Simulation summary

When Hg2IrF8 (C2/m, No. 12) is calculated with r2SCAN meta-GGA, the Curie temperature (Tc) is 2.2 K, the molecular-field ordering temperature is 3.6 K, the Curie–Weiss temperature is 3.6 K, the bandwidth of the spin-wave dispersion is 3.8 meV, the spin stiffness D is 6.6 meV Å² and the exchange stiffness A is 0.02 pJ/m.
We ran r2SCAN+rVV10 shifted to the HSE06 gap on Cs2AgCuBr4 (Fddd) and found that its threshold energy for direct absorption of 1 per micrometer is 3.68 eV, its computed absorption onset energy minus bandgap is 0.16 eV, its threshold energy for direct absorption of 10 per micrometer is 5.35 eV, its direct optical absorption coefficient α at λ = 589 nm is 0.00 per μm and its ideal PCE at 0.5 μm absorber thickness (direct transitions only) is 0.7 %.
When LaScAg2 (P4/mmm) is calculated with r2SCAN meta-GGA, the worst-axis ρ_0λ is 18.3 ×10⁻¹⁶ Ω m².
We ran r2SCAN+rVV10 on C8H6Cl2CuN2 (C2/m, No. 12) and found that its principal component of the electric field gradient at the copper site is -10.5 ×10²¹ V/m², its EFG asymmetry (Cu) is 0.36, its unsigned quadrupole coupling constant (QCC) of Cu is 55.6 MHz, its Cu NQR frequency ν_NQR (highest line) is 28.4 MHz, its principal component of the electric field gradient at the nitrogen site is -6.05 ×10²¹ V/m² and its EFG asymmetry (N) is 0.38.